First-principles data

* YTaAs (No. 139): DFT (LDA) unit cell volume (12 atoms) 233.4 Å³
* HgCaC₄N₄S₄ (No. 82): r2SCAN+SOC unit cell volume 566.7 Å³, number of formula units Z 2, volume per atom 20.24 Å³
* Hg3TeS2 (Cc): r2SCAN+rVV10 cell volume (24 atoms) 680.4 Å³
* RbAgS₃ (No. 15): DFT (r2SCAN) cell volume V 544.8 Å³, number of formula units Z 4